{"formula": "DyUSe4", "sg": "C2/m", "xc": "r²SCAN+rVV10", "effective hole mass for density of states calculations [m_0]": 1.9, "effective valence band density of states (300 K) [per cm³]": 6.5e+19, "energy separation to the next valence band of the same spin [eV]": 0.08}
{"formula": "MgMnI4", "sg": "C2/m", "xc": "r²SCAN+U+rVV10", "effective hole mass for density of states calculations [m_0]": 2.5, "effective valence band density of states (300 K) [per cm³]": 9.9e+19, "energy separation to the next valence band of the same spin [eV]": 0.08}